DFT results

MnO2 [Pa-3] (double counting: following, kelvin: 600) was studied in PBEsol+DMFT at 600 K, where its spectral weight on magnetic ions normalised to the total at the poorer edge of the DMFT energy gap, assigned 0 if there is no gap or a broad band sets it equals 8 % and its mean persistent Mn moment (DMFT) equals 4.8 μ_B. Within GW (G0W0@PBE), rutile SnO2 (4 GPa) is found to have a theoretical VBM–CBM gap of 2.50 eV. Measurements on SnO2 (P42/mnm) find a band gap of 3.5 eV (n-type electrode).